Simulation summary

According to SOGGA, PrAgO<sub>3</sub> (R-3c, #167) (remark: doubtful: the run may have ended in a false, metastable or unconverged electronic or spin state) has a total magnetic moment per atom of 0.00 μ_B/atom.
At the r2SCAN+rVV10 level, NaTlReCl6 (P-31c) shows a total magnetic moment per atom of 0.00 μ_B/atom.